Compound  Symmetry  Case  Theory  Result  experiment
fcc Pt  -  at p = 10 GPa  PBEsol  electron-phonon coupling constant λ 0.491; electrons' mean free path at 300 K 6.731 nm  Pt (Fm-3m) at ambient pressure: electron–phonon coupling constant = 0.6 (empirical, from tunnelling, Tc and specific heat)
Ti₃MoC₄  No. 123  -  r2SCAN  density 5.88 g/cm³; cohesive energy 7.01 eV/atom; states at Fermi level 0.40 per eV per atom  -